Compound, Symmetry, Method, Remark, Result
CsSc12Si2Te12, P21/m, r²SCAN+rVV10, -, unit cell volume 1521 Å³; number of atoms in the cell 54
tetragonal PtTi3Zn2, No. 99, PBEsol, -, volume of the conventional unit cell (Z = 1) 91.21 Å³
tetragonal B4U, No. 127, PBEsol, -, volume of the unit cell 190.2 Å³; number of atoms in the cell 20
cubic F2Ge, No. 225, rev-vdW-DF2, -, volume of the conventional unit cell (12 atoms) 166.1 Å³; volume per atom 13.84 Å³
cubic Ag2AlY, No. 225, optB88-vdW, -, unit cell volume (16 atoms) 318.1 Å³; volume per atom 19.88 Å³
orthorhombic C3Ca2, No. 58, PBEsol+D3(BJ), -, unit-cell volume 161.2 Å³; number of formula units Z 2; volume per atom 16.12 Å³
Rb5K3Th2Se8, P1, r2SCAN, -, cell volume V 711.5 Å³; number of formula units Z 1
cubic Ge3Na, No. 221, PET-OMAD-S (machine-learned potential), -, unit-cell volume 74.99 Å³; number of formula units Z 1; volume per atom 18.75 Å³
tetragonal GaIn4Sn3Zr8, No. 139, PET-OMat-S (machine-learned potential), -, cell volume V (32 atoms) 701.5 Å³; volume per atom 21.92 Å³
LiCaBi, P63/mmc, r2SCAN, -, conventional cell volume 156.4 Å³; number of formula units Z 2
orthorhombic O5V2, No. 59, PET-OMat-S (machine-learned potential), doubtful: it relaxed to a cell whose proportions differ from the given one's by over 8%, unit-cell volume 198.1 Å³; number of formula units Z 2; volume per atom 14.15 Å³
monoclinic C6H6IN, No. 11, PET-MAD-S 1.6+D3(BJ) (machine-learned potential), -, unit cell volume (Z = 2) 328.3 Å³